Simulation summary

compound	space group	case	theory	frequency ω at which the normalized cumulative κL reaches 50% [1/cm]	frequency ω at which the normalized cumulative κL reaches 90% [1/cm]
MgCo3MnO8	C2	at 600 K	r2SCAN+U	121	328
hexagonal HfBaSi₃O₉	P6̄c2	evaluated at temperature T = 600 K	r²SCAN	49	350
Ca4MgSi2N6	Fddd	at 300 K	r²SCAN	144	401
tetragonal SnHfO₄	I4̄m2	evaluated at temperature T = 300 K	r²SCAN	78	225
orthorhombic Na₂GeO₃	Cmc2₁	evaluated at temperature T = 600 K	r²SCAN	59	205
fergusonite NbLuO₄	-	evaluated at temperature T = 600 K	r²SCAN	71	390
monoclinic Al₂SrGeO₆	C2/c	evaluated at temperature T = 600 K	r²SCAN	73	493
spinel In₂MnO₄	-	evaluated at temperature T = 600 K	r2SCAN+U	50	132